Simulation summary

crystal  symmetry  system  theory  long-wavelength refractive index (IPA + SOC)  long-wavelength birefringence in the independent-particle approximation with spin-orbit coupling
HfSn$_{2}$O$_{6}$  Pnnm  gap: HSE06, wavelength: 589, thickness: 500  PBE with spin-orbit coupling, by independent particles and with the shift to HSE06's gap, at long wavelengths  2.01  0.095
In3PS2  P3m1  gap: HSE06, wavelength: 589, thickness: 500  PBE with spin-orbit coupling, by independent particles and with the shift to HSE06's gap, at long wavelengths  2.86  0.361